formula, symmetry, functional, photon energy at which the direct absorption coefficient reaches 1 μm⁻¹ [eV], theoretical absorption onset energy minus bandgap [eV], photon energy at which the direct absorption coefficient reaches 10 μm⁻¹ [eV], direct-transition absorption coefficient α(589 nm) [per μm], ideal PCE at 0.5 μm absorber thickness (direct transitions only) [%]
rhombohedral K7CaGd2B15O30, R32, r2SCAN shifted to the HSE06 gap, 6.75, 0.73, 7.86, 0.00, 0.0
triclinic C14H17N3, P-1, r2SCAN+rVV10 shifted to the HSE06 gap, 3.52, 0.03, 3.56, 0.00, 1.2
Rb5NpO6, C2/m, r2SCAN shifted to the HSE06 gap + spin-orbit coupling, 3.41, 0.43, 4.58, 0.00, 2.2
monoclinic Na3SiH7, C2/m, r2SCAN shifted to the HSE06 gap, 4.35, 0.86, 4.85, 0.00, 0.0
orthorhombic KTlCu2Br4, I222, r2SCAN shifted to the HSE06 gap + spin-orbit coupling, 3.52, 0.33, 3.80, 0.00, 1.6
monoclinic KCuPO4·H2O, P21/c, r2SCAN shifted to the HSE06 gap, 4.06, 0.01, 4.12, 0.00, 0.0
triclinic C16H12Cl2HgN4O2, P-1, r2SCAN+rVV10 shifted to the HSE06 gap, 3.48, 0.62, 3.53, 0.00, 1.1
orthorhombic Cs2ZrO3, Cmcm, r2SCAN shifted to the HSE06 gap, 5.54, 0.14, 6.15, 0.00, 0.0
trigonal Na2PbF6, P-31m, r2SCAN shifted to the HSE06 gap, 5.71, 0.06, 6.09, 0.00, 0.0
CaGe(BO3)2, R-3, r2SCAN shifted to the HSE06 gap, 6.95, 0.25, 7.62, 0.00, 0.0
CsGdW2O8, P-3m1, r2SCAN shifted to the HSE06 gap, 6.23, 0.11, 6.42, 0.00, 0.0
triclinic C30H22N4O8, P-1, r2SCAN+rVV10 shifted to the HSE06 gap, 4.22, 0.66, 4.55, 0.00, 0.2